Ga2InN4Sc (#160) by MACE-MPA-0 (machine-learned potential) => conventional cell volume (hexagonal axes) 263.3 Å³, number of formula units Z 3
Cd3Se4Sn (#139) by DFT-PBEsol => unit cell volume 371.6 Å³, number of atoms in the cell 16, volume per atom 23.23 Å³